Q: What does HSE06 give for monoclinic BeAl2SiN4 [Pc, #7]?
A: The unit cell volume is 148.8 Å³ and the number of formula units Z is 2.

Q: What does MACE-MPA-0 (machine-learned potential) give for hexagonal MgPtGa [P63/mmc, #194]?
A: The volume of the conventional unit cell is 99.57 Å³ and the number of atoms in the cell is 6.

Task: estimate the r2SCAN result for monoclinic Zr2CO [C2/c, #15].
Answer: cell volume 404.2 Å³ and number of atoms in the cell 32

Task: estimate the HSE06+D3 result for tetragonal Ag2CdSiTe4 [I-4, #82].
Answer: unit cell volume (16 atoms) 479.8 Å³ and volume per atom 29.99 Å³

Q: What does LDA give for MgY2SiN4 [I-42m]?
A: The unit cell volume is 223.0 Å³ and the number of atoms in the cell is 16.

Q: What does r2SCAN give for trigonal dititanium nitride [P-3m1, #164]?
A: The unit cell volume is 37.04 Å³, the number of formula units Z is 1 and the volume per atom is 12.35 Å³.

Task: estimate the r²SCAN+U result for monoclinic CeNi2F8 [C2/m, #12].
Answer: unit cell volume 231.2 Å³ and number of atoms in the cell 22

Q: What does EAM (force field) give for orthorhombic TiCo2Pt [Cmmm, #65] (remark: doubtful: it relaxed to a cell whose proportions differ from the given one's by over 8%)?
A: The cell volume is 107.0 Å³, the number of formula units Z is 2 and the volume per atom is 13.38 Å³.

Task: estimate the PBEsol result for tetragonal CaHfNi2 [P4/mmm, #123].
Answer: unit cell volume (Z = 1) 69.86 Å³

Task: estimate the PET-OMat-S (machine-learned potential) result for monoclinic Cr7NiMo8B8 [Cm, #8].
Answer: volume of the conventional unit cell 520.0 Å³, number of atoms in the cell 48 and volume per atom 10.83 Å³

Task: estimate the SG4 result for Hf3O [P6322].
Answer: unit cell volume 133.8 Å³ and number of formula units Z 2

Task: estimate the revPBE result for orthorhombic PtNiCu2Al4 [Pmm2, #25].
Answer: conventional cell volume (Z = 1) 108.4 Å³